| crystal | space group | theory | remark | K/G | longitudinal speed of sound [km s⁻¹] | transverse elastic wave velocity vt [km s⁻¹] | Debye-averaged speed of sound [km s⁻¹] | ΘD [K] | minimum phonon thermal conductivity [W/(m K)] |
|---|---|---|---|---|---|---|---|---|---|
| HfCu₄Ag | #216 | DFT (r2SCAN) | metallic, and in good metals electrons carry most of the heat | 2.17 | 4.85 | 2.59 | 2.90 | 360 | 0.97 |